WPd4 in I4/m, no. 87 by r²SCAN → elastic shear modulus 85.6 GPa, Young's modulus (Y) 229 GPa, ν 0.34, ρ 13.7 g/cm³, K 231 GPa, universal anisotropic index 0.90
MgHgS2 in Pmc21 by r²SCAN → elastic shear modulus 17.3 GPa, Young's modulus (Y) 47.3 GPa, ν 0.37, ρ 4.94 g/cm³, K 58.5 GPa, universal anisotropic index 0.21